GGA-PBEsol run on rutile TiO2 in P42/mnm finished: volume of the conventional unit cell (6 atoms) = 62.30 Å³